First-principles data

Sc4ZrFe5 (P4/mmm), at 6 GPa by optB88-vdW -> magnetization M 0.23 μB/atom
SiSe2 (P21/c, monoclinic), substitutional N impurity at the Se site, 4e site (0.49, 0.19, 0.73) by r2SCAN+rVV10 with HSE06 band edges (remark: further charges may be stable) -> PL band width W(300 K) for electron capture by the 0 state 0.45 eV
51R-SiC (R3m), electrons by r2SCAN + SOC -> Seebeck coefficient at 900 K and a carrier concentration of 1e+18 cm⁻³ -578 uV/K, Seebeck coefficient at 900 K and a carrier concentration of 1e+19 cm⁻³ -380 uV/K, Seebeck coefficient at 900 K and a carrier concentration of 1e+20 cm⁻³ -194 uV/K, Seebeck coefficient at 900 K and a carrier concentration of 1e+21 cm⁻³ -107 uV/K
Y3Mg3Ag2Al (P-62m) by r2SCAN -> Y 4d orbital occupancy per atom 2.2, mean energy of the filled yttrium 4d states measured from the Fermi level -1.56 eV, Ag 4d orbital occupancy per atom 9.7, mean energy of the filled silver 4d states measured from the Fermi level -5.26 eV, Al 3p orbital occupancy per atom 3.3, mean energy of the filled aluminum 3p states measured from the Fermi level -2.02 eV